Computed values

r2SCAN run on K4MgCdO4 (C2) finished: magnetic moment per formula unit = 0.00 μB
r2SCAN+rVV10 run on RbBr3 (Cmcm) finished: magnetic moment per formula unit = 0.00 μB